DFT results

PBEsol predicts that kesterite Cu2ZnSnSe4 in I-4 (+2% biaxial strain in the (001) plane, other dimensions held) has an energy relative to the unstrained cell of 7.696 meV/atom and a mean in-plane stress, positive in tension of 2.604 GPa.

r2SCAN+rVV10 gives Ag2PbPdBr8 in P2/m a unscreened plasma energy of free electrons of 1.15 eV, a least unscreened plasma energy over polarisations of 0.51 eV, a lowest plasmon of 2.20 eV, a width of clear window above plasmon of 0.00 eV, a sunlight absorbed by an opaque piece of 68 % and a daylight through a 10 nm film of 70 %.

r2SCAN+rVV10 gives monoclinic Y6BiSe5 in C2/m, No. 12 a band centre from the Fermi level (filled shells, Se 4p) of -5.21 eV.

r2SCAN predicts that Zn3B7O13F in R3c has a mean on site force constant (Zn) of 138 N/m, a mean on site force constant (B) of 559 N/m, a mean on site force constant (O) of 436 N/m and a mean on site force constant (F) of 68 N/m.

r2SCAN+U predicts that rhombohedral RaNi3V2O8(OH)2 in R-3m, No. 166 has a distance to the next valence band of its spin of 0.14 eV.

r2SCAN predicts that amorphous Si69Al31 oxynitride with 46% N (remark: a learned potential made the glass) has a static dielectric constant of 7.734.

r2SCAN+rVV10 gives SrLa5Sb6 in C2/m a mean Bader basin volume (Sr) of 20.6 Å³, a mean Bader basin volume (La) of 24.6 Å³ and a mean Bader basin volume (Sb) of 46.5 Å³.

HSE06 predicts that a (021) slab of orthorhombic Ba4In2O7 in Cmcm, No. 63 (outermost layer a half layer of In, subsurface Ba, from the bulk band edges) has a surface electron affinity of 0.77 eV.

r2SCAN+rVV10 gives TlLaHgTe3 in Cmcm a field gradient Vzz (Tl) of -4.96 ×10²¹ V/m², a field gradient Vzz (La) of 4.82 ×10²¹ V/m², a field gradient's asymmetry (La) of 0.36, a quadrupole coupling size (La) of 24.0 MHz and a highest NQR line (La) of 5.07 MHz.

r2SCAN predicts that monoclinic Sr2BiPdO6 in P21/c, No. 14 has a permittivity at 633 nm (ε1) of 5.5 and a permittivity at 633 nm (ε2) of 5.0.

r2SCAN gives tetragonal NpPd2Ge2 in I4/mmm, No. 139 a plasma frequency of 4.16 eV, a rms Fermi velocity of 4.89 ×10⁵ m/s, a resistivity times mean free path of 14.8 ×10⁻¹⁶ Ω m², a lowest plasma frequency of 3.57 eV, a highest plasma frequency of 5.14 eV and a resistivity times mean free path along best axis of 10.4 ×10⁻¹⁶ Ω m².

r2SCAN predicts that scheelite-type ScVO4 in I41/a has an electrons per atom (filled shells, Sc 3d) of 1.1, a band centre from the valence band top (filled shells, Sc 3d) of -3.02 eV, an electrons per atom (filled shells, V 3d) of 2.9, a band centre from the valence band top (filled shells, V 3d) of -3.52 eV, an electrons per atom (filled shells, O 2p) of 4.8 and a band centre from the valence band top (filled shells, O 2p) of -2.50 eV.

r2SCAN + SOC predicts that negative charge carriers (e⁻) in rhombohedral Sn2O3 (ditin trioxide) in R-3, No. 148 has a Seebeck coefficient at 600 K (doping 1e+18 per cm³) of -763 μV/K, a Seebeck coefficient at 600 K (doping 1e+19 per cm³) of -565 μV/K, a Seebeck coefficient at 600 K (doping 1e+20 per cm³) of -367 μV/K and a Seebeck coefficient at 600 K (doping 1e+21 per cm³) of -171 μV/K.

r2SCAN+rVV10 gives orthorhombic BaMgGeS4 in Fdd2, No. 43 a band centre from the valence band top (filled shells, S 3p) of -1.43 eV.

r2SCAN predicts that monoclinic KSeO2F (potassium fluoroselenite) in P21/m, No. 11 has a volume of 18.3 Å³ per atom.

r2SCAN predicts that rhombohedral GaB4As3Sb2 in R3m, No. 160 (remark: without LO-TO splitting) has a highest zone-center phonon frequency of 682 cm⁻¹.